DFT-r2SCAN run on AgTiB (space group R3m) finished: energy above the convex hull = 81 meV/atom, cohesion energy = 5.10 eV per atom, N(E_F) = 0.45 per eV per atom, band value of the electronic specific heat coefficient = 3.15 mJ/(mol K²), calculated density = 7.02 g/cm3
DFT-r2SCAN run on Cr2Pd8Ge (space group Immm) finished: energy above the convex hull = 67 meV/atom, cohesion energy = 4.16 eV per atom, N(E_F) = 0.74 per eV per atom, band value of the electronic specific heat coefficient = 19.0 mJ/(mol K²), calculated density = 10.16 g/cm3
DFT-r2SCAN run on PdWV₂ (space group Cmmm) finished: energy above the convex hull = 66 meV/atom, cohesion energy = 5.47 eV per atom, N(E_F) = 0.83 per eV per atom, band value of the electronic specific heat coefficient = 7.80 mJ/(mol K²), calculated density = 11.24 g/cm3, E_form (SOC) = -0.107 eV per atom
DFT-r2SCAN run on AlIn₄Zn₃Sr₂ (space group P-4m2) finished: energy above the convex hull = 35 meV/atom, cohesion energy = 2.49 eV per atom, N(E_F) = 0.33 per eV per atom, band value of the electronic specific heat coefficient = 7.9 mJ/(mol K²), calculated density = 5.94 g/cm3